MnPt6Zn5 (Cmmm) / r2SCAN meta-GGA / Vzz(Mn) -2.15 ×10²¹ V/m² / electric field gradient asymmetry η at the manganese nucleus 0.11 / magnitude of e²qQ/h at the Mn site 17.1 MHz / position of the highest-frequency peak in the manganese NQR spectrum 5.13 MHz
C16H12CuN4O4 (C2/c) / r²SCAN+rVV10 / Vzz(Cu) -15.3 ×10²¹ V/m² / electric field gradient asymmetry η at the copper nucleus 0.02 / magnitude of e²qQ/h at the Cu site 81.3 MHz / position of the highest-frequency peak in the copper NQR spectrum 40.7 MHz
Ag14Sn2Se9 (P-1) / r2SCAN meta-GGA / Vzz(Sn) -9.88 ×10²¹ V/m² / electric field gradient asymmetry η at the tin nucleus 0.76
K3Bi5Cu2S10 (Pnnm) / r²SCAN+rVV10 / Vzz(Cu) 6.11 ×10²¹ V/m² / electric field gradient asymmetry η at the copper nucleus 0.06 / magnitude of e²qQ/h at the Cu site 32.5 MHz / position of the highest-frequency peak in the copper NQR spectrum 16.3 MHz
Ti3Co2Zn3 (P-62m) / r2SCAN meta-GGA / Vzz(Ti) 3.87 ×10²¹ V/m² / electric field gradient asymmetry η at the titanium nucleus 0.54 / magnitude of e²qQ/h at the Ti site 23.1 MHz / position of the highest-frequency peak in the titanium NQR spectrum 4.81 MHz / Vzz(Co) 4.55 ×10²¹ V/m² / electric field gradient asymmetry η at the cobalt nucleus 0.00
TlHSO4 (P2_1/c) / r²SCAN+rVV10 / Vzz(Tl) -2.89 ×10²¹ V/m² / electric field gradient asymmetry η at the thallium nucleus 0.17 / Vzz(H) 2.26 ×10²¹ V/m² / electric field gradient asymmetry η at the hydrogen nucleus 0.20 / magnitude of e²qQ/h at the H site 0.156 MHz / position of the highest-frequency peak in the hydrogen NQR spectrum 0.125 MHz
ScMgHfZr3 (P21/m) / r2SCAN meta-GGA / Vzz(Sc) -1.29 ×10²¹ V/m² / electric field gradient asymmetry η at the scandium nucleus 0.44 / magnitude of e²qQ/h at the Sc site 6.85 MHz / position of the highest-frequency peak in the scandium NQR spectrum 1.44 MHz / Vzz(Mg) -1.07 ×10²¹ V/m² / electric field gradient asymmetry η at the magnesium nucleus 0.01
BaSn(SO4)2 (P-3) / r2SCAN meta-GGA / Vzz(Ba) -3.18 ×10²¹ V/m² / electric field gradient asymmetry η at the barium nucleus 0.00 / magnitude of e²qQ/h at the Ba site 18.1 MHz / position of the highest-frequency peak in the barium NQR spectrum 9.07 MHz / Vzz(Sn) -4.66 ×10²¹ V/m² / electric field gradient asymmetry η at the tin nucleus 0.00